ZnGaSnAs3 (C2221) (temperature: 300) was studied in DFT-HSE06, where its lattice thermal conductivity in its best direction at 300 K by the Boltzmann equation in HSE06 equals 20.16 W/(m K), its mean lattice thermal conductivity with one isotope of each element at 300 K by the Boltzmann equation in HSE06 equals 19.02 W/(m K), its share of the heat-carrying phonons' scattering that is by four-phonon collisions at 300 K by the Boltzmann equation in HSE06 equals 9.0 %, its free path beyond which half of the heat is carried at 300 K by the Boltzmann equation in HSE06 equals 300.5 nm, its lattice thermal conductivity along a at 300 K by the Boltzmann equation in HSE06 equals 18.80 W/(m K) and its lattice thermal conductivity along b at 300 K by the Boltzmann equation in HSE06 equals 16.80 W/(m K).

Within DFT-HSE06, CoSc(BO$_3$)$_2$ (R$\bar{3}$, No. 148) (temperature: 300) is found to have a lattice thermal conductivity in its best direction at 300 K by the Boltzmann equation in HSE06 of 29.70 W/(m K), a mean lattice thermal conductivity with one isotope of each element at 300 K by the Boltzmann equation in HSE06 of 26.96 W/(m K), a share of the heat-carrying phonons' scattering that is by four-phonon collisions at 300 K by the Boltzmann equation in HSE06 of 2.6 %, a free path beyond which half of the heat is carried at 300 K by the Boltzmann equation in HSE06 of 59.3 nm, a lattice thermal conductivity along a at 300 K by the Boltzmann equation in HSE06 of 29.70 W/(m K) and a lattice thermal conductivity along b at 300 K by the Boltzmann equation in HSE06 of 29.70 W/(m K).

Within DFT-HSE06, ZnAlGeN3 (C2221) (temperature: 300) is found to have a lattice thermal conductivity in its best direction at 300 K by the Boltzmann equation in HSE06 of 66.62 W/(m K), a mean lattice thermal conductivity with one isotope of each element at 300 K by the Boltzmann equation in HSE06 of 67.75 W/(m K), a share of the heat-carrying phonons' scattering that is by four-phonon collisions at 300 K by the Boltzmann equation in HSE06 of 2.3 %, a free path beyond which half of the heat is carried at 300 K by the Boltzmann equation in HSE06 of 450.8 nm, a lattice thermal conductivity along a at 300 K by the Boltzmann equation in HSE06 of 56.84 W/(m K) and a lattice thermal conductivity along b at 300 K by the Boltzmann equation in HSE06 of 63.01 W/(m K).

CsCuPTe2Se (P21/c) was studied in DFT-HSE06, where its lattice thermal conductivity in its best direction at 300 K by the Boltzmann equation in HSE06 equals 0.77 W/(m K).

Within DFT-HSE06, In4SnO8 (C2/m) is found to have a lattice thermal conductivity in its best direction at 300 K by the Boltzmann equation in HSE06 of 15.31 W/(m K).

BaSnS$_2$ (P2$_1$/c, No. 14) was studied in DFT-HSE06, where its lattice thermal conductivity in its best direction at 300 K by the Boltzmann equation in HSE06 equals 1.81 W/(m K).

Within DFT-HSE06, UTiNb$_2$O$_{10}$ (Fddd, No. 70) is found to have a lattice thermal conductivity in its best direction at 300 K by the Boltzmann equation in HSE06 of 3.96 W/(m K).

Within DFT-HSE06, orthorhombic lead antimonate (Ima2, No. 46) is found to have a lattice thermal conductivity in its best direction at 300 K by the Boltzmann equation in HSE06 of 1.94 W/(m K).

CuBe$_2$BSe$_4$ (I$\bar{4}$2m, No. 121) (temperature: 300) was studied in DFT-HSE06, where its lattice thermal conductivity in its best direction at 300 K by the Boltzmann equation in HSE06 equals 18.80 W/(m K), its mean lattice thermal conductivity with one isotope of each element at 300 K by the Boltzmann equation in HSE06 equals 20.13 W/(m K), its share of the heat-carrying phonons' scattering that is by four-phonon collisions at 300 K by the Boltzmann equation in HSE06 equals 7.5 %, its free path beyond which half of the heat is carried at 300 K by the Boltzmann equation in HSE06 equals 185.5 nm, its lattice thermal conductivity along a at 300 K by the Boltzmann equation in HSE06 equals 18.22 W/(m K) and its lattice thermal conductivity along b at 300 K by the Boltzmann equation in HSE06 equals 18.22 W/(m K).

KZnAs (P6$_3$/mmc, No. 194) was studied in DFT-HSE06, where its lattice thermal conductivity in its best direction at 300 K by the Boltzmann equation in HSE06 equals 4.42 W/(m K).